- Ti4MoN5 (R-3m): GFN1-xTB (tight binding) unit cell volume (hexagonal axes) 287.8 Å³, number of atoms in the cell 30, volume per atom 9.594 Å³